With r²SCAN+rVV10 shifted to the HSE06 gap, we obtain for CsInI4 (P2_1/c, No. 14) a direct absorption onset at α = 1 μm⁻¹ of 3.24 eV, a theoretical onset energy in excess of the band gap E<sub>g</sub> of 0.11 eV, a direct absorption onset at α = 10 μm⁻¹ of 3.75 eV, a direct optical absorption coefficient α at λ = 589 nm of 0.00 per μm and a photovoltaic efficiency limit of a 0.5 μm film from direct optical transitions of 2.5 %.
With r²SCAN+U shifted to the HSE06 gap, we obtain for chromium antimonate (CrSbO<sub>4</sub>) (I-4m2, tetragonal) a direct absorption onset at α = 1 μm⁻¹ of 3.23 eV, a theoretical onset energy in excess of the band gap E<sub>g</sub> of 0.19 eV, a direct absorption onset at α = 10 μm⁻¹ of 4.26 eV, a direct optical absorption coefficient α at λ = 589 nm of 0.00 per μm and a photovoltaic efficiency limit of a 0.5 μm film from direct optical transitions of 2.4 %.
With r²SCAN+rVV10 shifted to the HSE06 gap, we obtain for C<sub>12</sub>H<sub>8</sub>FN<sub>3</sub> (P-1, triclinic) a direct absorption onset at α = 1 μm⁻¹ of 3.26 eV, a theoretical onset energy in excess of the band gap E<sub>g</sub> of 0.03 eV, a direct absorption onset at α = 10 μm⁻¹ of 3.50 eV, a direct optical absorption coefficient α at λ = 589 nm of 0.00 per μm and a photovoltaic efficiency limit of a 0.5 μm film from direct optical transitions of 2.4 %.
With r²SCAN shifted to the HSE06 gap, we obtain for Cs<sub>2</sub>Cu<sub>2</sub>P<sub>6</sub>O<sub>18</sub>·8H<sub>2</sub>O (P-1, triclinic) a direct absorption onset at α = 1 μm⁻¹ of 6.23 eV, a theoretical onset energy in excess of the band gap E<sub>g</sub> of 1.62 eV, a direct absorption onset at α = 10 μm⁻¹ of 9.95 eV, a direct optical absorption coefficient α at λ = 589 nm of 0.00 per μm and a photovoltaic efficiency limit of a 0.5 μm film from direct optical transitions of 0.0 %.
Calculations on K2MgV2O7 (P42/mnm) with r²SCAN shifted to the HSE06 gap yield a direct absorption onset at α = 1 μm⁻¹ of 5.33 eV, a theoretical onset energy in excess of the band gap E<sub>g</sub> of 0.01 eV, a direct absorption onset at α = 10 μm⁻¹ of 5.43 eV, a direct optical absorption coefficient α at λ = 589 nm of 0.00 per μm and a photovoltaic efficiency limit of a 0.5 μm film from direct optical transitions of 0.0 %.
Calculations on AgAlI<sub>4</sub> (I-4, tetragonal) with r²SCAN shifted to the HSE06 gap+SOC yield a direct absorption onset at α = 1 μm⁻¹ of 3.86 eV, a theoretical onset energy in excess of the band gap E<sub>g</sub> of 0.03 eV, a direct absorption onset at α = 10 μm⁻¹ of 4.41 eV, a direct optical absorption coefficient α at λ = 589 nm of 0.00 per μm and a photovoltaic efficiency limit of a 0.5 μm film from direct optical transitions of 0.1 %.
Calculations on RbKUF<sub>6</sub> (P-31c, trigonal) with r²SCAN+U shifted to the HSE06 gap yield a direct absorption onset at α = 1 μm⁻¹ of 6.18 eV, a theoretical onset energy in excess of the band gap E<sub>g</sub> of 2.54 eV, a direct absorption onset at α = 10 μm⁻¹ of 6.70 eV, a direct optical absorption coefficient α at λ = 589 nm of 0.00 per μm and a photovoltaic efficiency limit of a 0.5 μm film from direct optical transitions of 0.0 %.
With r²SCAN+rVV10 shifted to the HSE06 gap, we obtain for KBN<sub>2</sub>H<sub>6</sub> (P2<sub>1</sub>, monoclinic) a direct absorption onset at α = 1 μm⁻¹ of 6.04 eV, a theoretical onset energy in excess of the band gap E<sub>g</sub> of 0.05 eV, a direct absorption onset at α = 10 μm⁻¹ of 6.51 eV, a direct optical absorption coefficient α at λ = 589 nm of 0.00 per μm and a photovoltaic efficiency limit of a 0.5 μm film from direct optical transitions of 0.0 %.
With r²SCAN shifted to the HSE06 gap, we obtain for potassium erbium double tungstate (KErW<sub>2</sub>O<sub>8</sub>) (C2/c, monoclinic) (remark: 4f levels left out) a direct absorption onset at α = 1 μm⁻¹ of 5.28 eV, a theoretical onset energy in excess of the band gap E<sub>g</sub> of 0.16 eV, a direct absorption onset at α = 10 μm⁻¹ of 5.40 eV, a direct optical absorption coefficient α at λ = 589 nm of 0.00 per μm and a photovoltaic efficiency limit of a 0.5 μm film from direct optical transitions of 0.0 %.
With r²SCAN+rVV10 shifted to the HSE06 gap, we obtain for Ga<sub>2</sub>PaBr<sub>6</sub> (R-3, rhombohedral) a direct absorption onset at α = 1 μm⁻¹ of 4.10 eV, a theoretical onset energy in excess of the band gap E<sub>g</sub> of 1.01 eV, a direct absorption onset at α = 10 μm⁻¹ of 5.33 eV, a direct optical absorption coefficient α at λ = 589 nm of 0.00 per μm and a photovoltaic efficiency limit of a 0.5 μm film from direct optical transitions of 0.4 %.
With r²SCAN+rVV10 shifted to the HSE06 gap, we obtain for C<sub>10</sub>H<sub>9</sub>N<sub>3</sub>OS (P-1, triclinic) a direct absorption onset at α = 1 μm⁻¹ of 3.78 eV, a theoretical onset energy in excess of the band gap E<sub>g</sub> of 0.10 eV, a direct absorption onset at α = 10 μm⁻¹ of 3.89 eV, a direct optical absorption coefficient α at λ = 589 nm of 0.00 per μm and a photovoltaic efficiency limit of a 0.5 μm film from direct optical transitions of 0.4 %.
With r²SCAN+rVV10 shifted to the HSE06 gap, we obtain for KPb<sub>2</sub>Br<sub>5</sub> (P2<sub>1</sub>/c, monoclinic) a direct absorption onset at α = 1 μm⁻¹ of 4.09 eV, a theoretical onset energy in excess of the band gap E<sub>g</sub> of 0.19 eV, a direct absorption onset at α = 10 μm⁻¹ of 4.23 eV, a direct optical absorption coefficient α at λ = 589 nm of 0.00 per μm and a photovoltaic efficiency limit of a 0.5 μm film from direct optical transitions of 0.0 %.